Computed values

Q: What does DFT (PBEsol) give for hexagonal Ta₂GeSn (space group P-6m2, no. 187)?
A: The cell volume V is 211.8 Å³ and the number of formula units Z is 2.